1. Nb8ScCo7Sr16O48 (space group Fm-3m), (1 1 1) slab, spin-restricted: r2SCAN+U surface energy γ 1.78 J m-2
2. Ru2LiNa3O6 (space group C2/m): r²SCAN formation energy relative to the convex hull 0.0 meV per atom, energy of cohesion 4.46 eV atom⁻¹, ρ_calc 4.88 g cm⁻³
3. cubic La2O3(110)/fcc Pt(110): r2SCAN+rVV10 (remark: an idealized interface; this method failed its lab check) relaxed-ion inverse interface capacitance 0.8 m²/F, ΔEOT in the static (relaxed-ion) limit 0.3 Å
4. PdPb2 (space group I4/mcm): rev-vdW-DF2 E_form -0.19 eV atom⁻¹
5. Ir4RhLa8 (space group R-3m): r²SCAN μ_0M_s 0.015 T, spin polarization at E_F 13 %
6. Zn3CdSeTeS2 (space group Pmm2): r²SCAN E_form -0.78 eV atom⁻¹
7. orthorhombic YBO3(100)/tetragonal CuInSe2(101): r2SCAN+rVV10 ideal work of separation 0.909 J m-2, shortest film–substrate distance 2.18 Å, interface dipole potential step ΔV -1.80 eV
8. β-Sr2SiO4 (space group P21/c), (0 1 0) slab, half a plane of Sr2O2 termination above Sr: r²SCAN change in distance of the outermost Sr atoms from the slab midplane on relaxation -0.16 Å, change in distance of the outermost O atoms from the slab midplane on relaxation -0.10 Å
9. PtSe2/PtTe2 vdW heterojunction: r2SCAN+rVV10 with HSE06 band edges conduction band offset (PtSe2 relative to PtTe2) -0.0272 eV
10. kosnarite (KZr2P3O12): r²SCAN root-mean-square displacement of oxygen along the c axis at 298 K 0.119 Å, u_rms,⊥c(O, 298 K) 0.121 Å
11. MnGeO4 (space group P2/c): HSE06 computed E_g (direct) 3.05 eV, computed band gap with SOC 2.96 eV
12. Be2H3BO5 (space group P1): GW (G0W0 from r2SCAN) computed VBM–CBM gap 8.58 eV
13. Mg6ScY5 (space group Cmmm): r²SCAN plasma frequency 3.35 eV, v_F,rms 3.30 ×10⁵ m/s, ρ_0λ product 15.8 ×10⁻¹⁶ Ω m², minimum unscreened plasma frequency 3.13 eV, ω_p,max 3.54 eV, resistivity scaling figure of merit ρλ for the best axis 13.8 ×10⁻¹⁶ Ω m²
14. Bi2AuK2Rb3 (space group R-3m): r2SCAN+rVV10 per-atom electron population of the occupied Bi(6s) states 1.8, Bi 6s-band center vs. VBM (occupied states) -9.73 eV, per-atom electron population of the occupied Bi(6p) states 4.5, Bi 6p-band center vs. VBM (occupied states) -0.87 eV
15. CuAu2Pt (space group Cmmm): MS-PBEl density of states N(E) averaged over approximately E_F ± 0.2 eV 0.338 states/eV per atom, ⟨v_F⟩ 7.698 10⁵ m/s
16. Al2GaIr (space group Cmcm): GGA-PBEsol minimum optical phonon frequency ω_min at the Γ point (imaginary modes negative) 76.55 cm⁻¹, dimensionless electron–phonon coupling λ_el-ph 0.290, electron mean free path (EMFP) at room temperature 9.472 nm